{"formula": "HfSiO4", "sg": "I41/amd", "case": "Ge migration by the interstitial mechanism, zircon-type, charge 0", "xc": "DFT-HSE06", "remark": "The lowest form's or the saddle's largest moves, in the smaller cell and then in HSE06, add up to over 0.8 Å, so HSE06's value is less sure", "Em along [0 0 1] [eV]": 0.44}
{"formula": "MoSi2(110)/single-layer antimonene", "xc": "r²SCAN+rVV10", "unrelaxed separation energy per unit area [J/m²]": 1.30, "height of the monolayer above the substrate surface [angstrom]": 2.64, "contact work function [eV]": 4.14, "change in E_vac after adding the 2D layer [eV]": -0.0617}
{"formula": "Pm-3m Cu3Au(100) on P-3m1 HfS2(0001)", "xc": "r²SCAN+rVV10", "remark": "this method failed a lab check: work of separation", "interface separation energy [J/m²]": 1.16}
{"formula": "rhombohedral ClSb2Te", "sg": "R-3m", "xc": "r²SCAN+rVV10", "electric field gradient Vzz at Te [×10²¹ V/m²]": -5.27, "η of the EFG at Te": 0.00, "electric field gradient Vzz at Cl [×10²¹ V/m²]": 0.41, "η of the EFG at Cl": 0.00, "unsigned quadrupole coupling constant (QCC) of Cl [MHz]": 0.819, "highest NQR transition frequency for Cl [MHz]": 0.410}
{"formula": "monoclinic CoMgO6Sr3", "sg": "C2/c", "xc": "r²SCAN+U", "vibrational free energy F_vib at T = 50 K [meV/atom]": 59, "vibrational free energy F_vib at T = 100 K [meV/atom]": 57, "vibrational free energy F_vib at T = 200 K [meV/atom]": 48, "vibrational free energy F_vib at T = 298 K [meV/atom]": 31, "vibrational free energy F_vib at T = 600 K [meV/atom]": -60, "vibrational free energy F_vib at T = 1000 K [meV/atom]": -236}
{"formula": "orthorhombic Ca7O2Sn3", "sg": "Cmmm", "xc": "DFT-r2SCAN", "D_calc [g/cm^3]": 3.94, "energy relative to the most stable decomposition products [meV/atom]": 90, "cohesive energy per atom [eV/atom]": 4.04, "density of states at the Fermi level [per eV per atom]": 0.34}
{"formula": "tetragonal CdMg2Se4Zn", "sg": "I-42m", "case": "V(Mg)", "xc": "r²SCAN+rVV10 with HSE06 band edges", "remark": "further charges may be stable", "0–0 transition energy for electron capture starting from charge state -1 [eV]": 1.17, "structural relaxation energy after a defect of charge -1 captures an electron [eV]": 0.50, "mean phonon energy ħω for electron capture at q = -1 [meV]": 21, "lower bound on the Huang–Rhys factor S for electron capture in charge state -1": 24.2, "configuration-coordinate crossing-point barrier for electron capture by the -1 charge state [eV]": 0.22, "free-to-bound emission peak (radiative electron capture, initial q = -1) [eV]": 0.67}
{"formula": "orthorhombic BaO2Rh", "sg": "Cmcm", "xc": "DFT-r2SCAN", "magnetic moment per atom [μB per atom]": 0.00}
{"formula": "rhombohedral MnTa3Te8", "sg": "R3m", "xc": "r²SCAN+rVV10", "PDOS(EF) of manganese 3d orbitals per eV per atom of Mn": 0.21, "PDOS(EF) of tantalum 5d orbitals per eV per atom of Ta": 1.00, "PDOS(EF) of tellurium 5s orbitals per eV per atom of Te": 0.008, "PDOS(EF) of tellurium 5p orbitals per eV per atom of Te": 0.17}
{"formula": "Ni2PtSe4", "sg": "P-1", "xc": "DFT-r2SCAN", "bare plasma frequency ωpl [eV]": 3.25, "square root of the mean-square Fermi velocity [×10⁵ m/s]": 3.73, "λ × ρ0 [×10⁻¹⁶ Ω m²]": 18.3, "lowest Drude plasma frequency [eV]": 2.75, "ωp,max [eV]": 3.80, "ρλ along the most favorable axis [×10⁻¹⁶ Ω m²]": 14.1}
{"formula": "orthorhombic CaCuZn2", "sg": "Cmcm", "xc": "DFT-r2SCAN", "elastic constant C44 [GPa]": 17.9, "elastic constant C55 [GPa]": 48.6, "elastic constant C66 [GPa]": 31.4}
{"formula": "trigonal As2Bi4S3", "sg": "P-3m1", "xc": "r²SCAN+rVV10", "energy above the convex hull [meV/atom]": 60, "cohesive energy per atom [eV/atom]": 3.05, "D_calc [g/cm^3]": 7.57, "energy of formation including the spin-orbit interaction [eV/atom]": -0.106}